Within GGA-PBE, Co2AlCu (P-6m2) is found to have a volume of the unit cell of 47.53 Å³, a number of formula units Z of 1 and a volume per atom of 11.88 Å³.
orthorhombic Zr2Ti2SiGe (Imma) was studied in r²SCAN, where its volume of the unit cell equals 429.0 Å³ and its number of formula units Z equals 4.
Within r²SCAN, PaZrN2 (Pnma) is found to have a volume of the unit cell (Z = 4) of 221.3 Å³ and a volume per atom of 13.83 Å³.
monoclinic WMoO4 (P2_1) was studied in HSE06, where its volume of the unit cell equals 131.0 Å³ and its number of formula units Z equals 2.
rhombohedral PbGe3Te4 (R3m) was studied in HSE06, where its volume of the unit cell (hexagonal axes) equals 730.7 Å³ and its number of atoms in the cell equals 24.
Within BEEF-vdW, La2CCl (R-3m) is found to have a volume of the unit cell (hexagonal axes, 12 atoms) of 288.1 Å³ and a volume per atom of 24.00 Å³.
Within MACE-MPA-0 (machine-learned potential), orthorhombic InGaS2 (I222) is found to have a volume of the unit cell of 388.5 Å³ and a number of formula units Z of 4.
monoclinic LaY3Pd4O10 (Pm) was studied in r²SCAN, where its volume of the unit cell equals 231.4 Å³ and its number of formula units Z equals 1.
monoclinic SnSi2O6 (C2) was studied in GGA-PBE, where its volume of the unit cell (Z = 2) equals 267.6 Å³.
orthorhombic Sr2Sn2Bi (Cmmm) was studied in r2SCAN+rVV10, where its volume of the unit cell equals 331.2 Å³ and its number of formula units Z equals 2.
ZrCoCu2 (Fmmm) was studied in BEEF-vdW, where its volume of the unit cell equals 225.0 Å³ and its number of formula units Z equals 4.
Na2Li2BaSr3H12 (P-4m2) was studied in SevenNet-l3i5 (machine-learned potential), where its volume of the unit cell equals 256.0 Å³ and its number of formula units Z equals 1.
rhombohedral Ca2LaNbO6 (R-3) was studied in MACE-MPA-0+D3(BJ) (machine-learned potential), where its volume of the unit cell (hexagonal axes, Z = 3) equals 436.2 Å³.
Within r²SCAN, ScTi2Pd9 (P4/mmm) is found to have a volume of the unit cell of 180.6 Å³ and a number of formula units Z of 1.
RbNa2ScBr6 (R3) was studied in r2SCAN+rVV10, where its volume of the unit cell (hexagonal axes, 30 atoms) equals 945.6 Å³.
PtGe2O6 (P42/mnm) was studied in r²SCAN, where its volume of the unit cell equals 177.1 Å³, its number of formula units Z equals 2 and its volume per atom equals 9.840 Å³.
Within r²SCAN, rhombohedral Cr2Hf2C3 (R3m) is found to have a volume of the unit cell (hexagonal axes) of 240.3 Å³, a number of formula units Z of 3 and a volume per atom of 11.44 Å³.
Within GGA-PBEsol, monoclinic RuSbS (P2_1/c) is found to have a volume of the unit cell (Z = 4) of 216.6 Å³.
La2ZnGe3Si3 (Amm2) was studied in revPBE, where its volume of the unit cell (Z = 2) equals 397.8 Å³.
Cu2ZnSiS4 (Pc) was studied in vdW-DF3-opt1, where its volume of the unit cell (Z = 2) equals 283.4 Å³.
Within r²SCAN, tetragonal Ba4ZrNb9O18 (I4/mmm) is found to have a volume of the unit cell of 865.3 Å³ and a number of formula units Z of 2.
trigonal InGa2PAs2 (P3m1) was studied in GGA-PBEsol, where its volume of the unit cell equals 141.4 Å³ and its number of formula units Z equals 1.
tetragonal NaMn2P2 (I4/mmm) was studied in r²SCAN, where its volume of the unit cell (Z = 2) equals 173.1 Å³ and its volume per atom equals 17.31 Å³.
triclinic NH4NiWSe4 (P1) was studied in r2SCAN+rVV10, where its volume of the unit cell equals 188.2 Å³, its number of atoms in the cell equals 11 and its volume per atom equals 17.11 Å³.
TiZr2MoN4 (P3m1) was studied in HSE06 (remark: doubtful), where its volume of the unit cell equals 87.75 Å³ and its number of atoms in the cell equals 8.
Within GGA-PBE, trigonal CdHgZn2S4 (P3m1) is found to have a volume of the unit cell of 186.1 Å³ and a number of formula units Z of 1.
monoclinic SnSi3C2Ge2 (Pm) was studied in GGA-PBEsol, where its volume of the unit cell equals 131.7 Å³ and its number of formula units Z equals 1.
Within PET-OMAD-S (machine-learned potential), tetragonal ordered In0.75Al0.25 (P4/mmm) is found to have a volume of the unit cell of 93.73 Å³, a number of atoms in the cell of 4 and a volume per atom of 23.43 Å³.
tetragonal BaZrO3 (BZO) (I4/m) was studied in CHGNet 0.3.0 (machine-learned potential), where its volume of the unit cell equals 724.9 Å³ and its number of atoms in the cell equals 40.
IrIn2 (Fm-3m) was studied in SevenNet-0 (machine-learned potential), where its volume of the unit cell (Z = 4) equals 266.3 Å³.
Within MACE-MPA-0 (machine-learned potential), trigonal ordered In0.75Al0.25Sb (P3m1) is found to have a volume of the unit cell (8 atoms) of 276.0 Å³.
monoclinic Ag2Ta2Se5 (P2_1/c) was studied in r2SCAN+rVV10, where its volume of the unit cell equals 1639 Å³, its number of atoms in the cell equals 72 and its volume per atom equals 22.76 Å³.